- cubic Ba₄Pt (Pm-3m): r²SCAN average partial charge on barium by Bader partitioning 0.47 e, average partial charge on platinum by Bader partitioning -1.89 e
- tetragonal Au₃CrPd₁₂ (P4/mmm): r²SCAN average partial charge on chromium by Bader partitioning 1.06 e, average partial charge on palladium by Bader partitioning -0.05 e, average partial charge on gold by Bader partitioning -0.16 e
- KPd2O3 (R-3m): r²SCAN average partial charge on potassium by Bader partitioning 0.87 e, average partial charge on palladium by Bader partitioning 0.98 e, average partial charge on oxygen by Bader partitioning -0.94 e
- tetragonal CuGa₃Pd₄Y₂ (P-4m2): r²SCAN average partial charge on yttrium by Bader partitioning 1.79 e, average partial charge on palladium by Bader partitioning -0.96 e, average partial charge on copper by Bader partitioning -0.11 e, average partial charge on gallium by Bader partitioning 0.12 e
- cubic GaZr₃ (Pm-3m): r²SCAN average partial charge on zirconium by Bader partitioning 0.52 e, average partial charge on gallium by Bader partitioning -1.56 e
- YCrB4 (Pbam): r²SCAN average partial charge on yttrium by Bader partitioning 1.76 e, average partial charge on chromium by Bader partitioning 0.89 e, average partial charge on boron by Bader partitioning -0.66 e
- monoclinic CuSe₃SrV (P2₁/m): r²SCAN average partial charge on strontium by Bader partitioning 1.51 e, average partial charge on copper by Bader partitioning 0.34 e, average partial charge on vanadium by Bader partitioning 1.38 e, average partial charge on selenium by Bader partitioning -1.08 e
- monoclinic Br₅KPu (C2/c): r²SCAN+U average partial charge on potassium by Bader partitioning 0.88 e, average partial charge on plutonium by Bader partitioning 2.11 e, average partial charge on bromine by Bader partitioning -0.60 e
- orthorhombic LiPS₄Tl₂ (Fddd): r²SCAN+rVV10 average partial charge on lithium by Bader partitioning 0.87 e, average partial charge on thallium by Bader partitioning 0.66 e, average partial charge on phosphorus by Bader partitioning 1.55 e, average partial charge on sulfur by Bader partitioning -0.93 e
- tetragonal HfRu₅Zr₄ (P4/mmm): r²SCAN average partial charge on hafnium by Bader partitioning 1.57 e, average partial charge on zirconium by Bader partitioning 1.55 e, average partial charge on ruthenium by Bader partitioning -1.56 e
- Ba2DyReO6 (Fm-3m): r²SCAN average partial charge on barium by Bader partitioning 1.58 e, average partial charge on dysprosium by Bader partitioning 2.12 e, average partial charge on rhenium by Bader partitioning 2.57 e, average partial charge on oxygen by Bader partitioning -1.31 e
- monoclinic Br₆Co₂CsK (C2/c): r²SCAN+U+rVV10 average partial charge on cesium by Bader partitioning 0.86 e, average partial charge on potassium by Bader partitioning 0.84 e, average partial charge on cobalt by Bader partitioning 1.10 e, average partial charge on bromine by Bader partitioning -0.65 e
- monoclinic GePt₆Y₂ (C2/m): r²SCAN average partial charge on yttrium by Bader partitioning 1.86 e, average partial charge on platinum by Bader partitioning -0.73 e, average partial charge on germanium by Bader partitioning 0.66 e
- K3La2PrO6 (C2/m): r²SCAN average partial charge on potassium by Bader partitioning 0.81 e, average partial charge on lanthanum by Bader partitioning 2.04 e, average partial charge on praseodymium by Bader partitioning 2.11 e, average partial charge on oxygen by Bader partitioning -1.44 e
- hexagonal Ga₃ScTi₅ (P6₃/mcm): r²SCAN average partial charge on scandium by Bader partitioning 1.25 e, average partial charge on titanium by Bader partitioning 0.82 e, average partial charge on gallium by Bader partitioning -1.78 e
- rhombohedral CaMg₂O₆Te (R3): r²SCAN average partial charge on calcium by Bader partitioning 1.60 e, average partial charge on magnesium by Bader partitioning 1.76 e, average partial charge on tellurium by Bader partitioning 3.41 e, average partial charge on oxygen by Bader partitioning -1.42 e
- Co3PtAl4 (P4/mmm): r²SCAN average partial charge on cobalt by Bader partitioning -1.65 e, average partial charge on platinum by Bader partitioning -3.10 e, average partial charge on aluminum by Bader partitioning 2.02 e
- orthorhombic MoPd₂Pt₃ (Cmmm): r²SCAN average partial charge on molybdenum by Bader partitioning 1.25 e, average partial charge on palladium by Bader partitioning -0.05 e, average partial charge on platinum by Bader partitioning -0.38 e
- rhombohedral As₂PbSn₂ (R-3m): r²SCAN+rVV10 average partial charge on lead by Bader partitioning 0.68 e, average partial charge on tin by Bader partitioning 0.49 e, average partial charge on arsenic by Bader partitioning -0.83 e
- NaNd2IrO6 (P21/c): r²SCAN average partial charge on sodium by Bader partitioning 0.86 e, average partial charge on neodymium by Bader partitioning 2.22 e, average partial charge on iridium by Bader partitioning 1.99 e, average partial charge on oxygen by Bader partitioning -1.22 e
- orthorhombic IrNb₅Ta₆ (Immm): r²SCAN average partial charge on tantalum by Bader partitioning 0.22 e, average partial charge on niobium by Bader partitioning 0.14 e, average partial charge on iridium by Bader partitioning -2.03 e
- monoclinic Br₂Cl₂K₆S (C2/m): r²SCAN+rVV10 average partial charge on potassium by Bader partitioning 0.83 e, average partial charge on sulfur by Bader partitioning -1.53 e, average partial charge on bromine by Bader partitioning -0.85 e, average partial charge on chlorine by Bader partitioning -0.86 e
- rhombohedral GdKPo₂ (R-3m): r²SCAN+rVV10 average partial charge on potassium by Bader partitioning 0.78 e, average partial charge on gadolinium by Bader partitioning 1.71 e, average partial charge on polonium by Bader partitioning -1.24 e
- orthorhombic CuInS₂ (Pnma): r²SCAN average partial charge on copper by Bader partitioning 0.50 e, average partial charge on indium by Bader partitioning 1.42 e, average partial charge on sulfur by Bader partitioning -0.96 e
- monoclinic C₂H₄ClF₆OSb (P2₁/c): r²SCAN+rVV10 average partial charge on antimony by Bader partitioning 3.40 e, average partial charge on hydrogen by Bader partitioning 0.16 e, average partial charge on carbon by Bader partitioning 0.69 e, average partial charge on oxygen by Bader partitioning -1.11 e, average partial charge on chlorine by Bader partitioning 0.02 e, average partial charge on fluorine by Bader partitioning -0.72 e
- orthorhombic GePtSm (Pnma): r²SCAN average partial charge on samarium by Bader partitioning 1.64 e, average partial charge on platinum by Bader partitioning -1.41 e, average partial charge on germanium by Bader partitioning -0.23 e
- monoclinic Ir₄Ni₃V₂ (C2/m): r²SCAN average partial charge on vanadium by Bader partitioning 1.33 e, average partial charge on nickel by Bader partitioning 0.05 e, average partial charge on iridium by Bader partitioning -0.70 e
- AgMn2Cl6 (P-31m): r²SCAN+U average partial charge on silver by Bader partitioning 0.79 e, average partial charge on manganese by Bader partitioning 1.50 e, average partial charge on chlorine by Bader partitioning -0.63 e
- monoclinic C₁₂H₁₅NO₅S (P2₁): r²SCAN+rVV10 average partial charge on carbon by Bader partitioning 0.24 e, average partial charge on hydrogen by Bader partitioning 0.10 e, average partial charge on oxygen by Bader partitioning -1.28 e, average partial charge on nitrogen by Bader partitioning -1.28 e, average partial charge on sulfur by Bader partitioning 3.24 e
- tetragonal HfMg₃Zr₁₂ (P4/mmm): r²SCAN average partial charge on magnesium by Bader partitioning 1.41 e, average partial charge on hafnium by Bader partitioning -0.33 e, average partial charge on zirconium by Bader partitioning -0.33 e
- tetragonal Al₅CrZr (P4/mmm): r²SCAN average partial charge on zirconium by Bader partitioning 1.03 e, average partial charge on chromium by Bader partitioning -1.39 e, average partial charge on aluminum by Bader partitioning 0.07 e
- Ba4ZnNb3O12 (Im-3m): r²SCAN average partial charge on barium by Bader partitioning 1.59 e, average partial charge on zinc by Bader partitioning 1.38 e, average partial charge on niobium by Bader partitioning 2.70 e, average partial charge on oxygen by Bader partitioning -1.32 e